FeGe<sub>2</sub>Mn<sub>3</sub> (space group Ibam, orthorhombic) / r²SCAN, harmonic, at constant volume / r²SCAN-calculated harmonic lattice heat capacity C<sub>v</sub> at 298 K 139.8 J/(mol K)
Ca<sub>2</sub>MgSr<sub>3</sub> (space group Cmmm, orthorhombic) / r2SCAN / ΔE<sub>hull</sub> 60 meV atom⁻¹ / E<sub>coh</sub> 1.86 eV atom⁻¹ / total DOS at the Fermi energy 1.20 per eV per atom / Sommerfeld parameter γ from the bare DOS at E<sub>F</sub> 17.04 mJ/(mol K²) / ρ 2.24 g/cc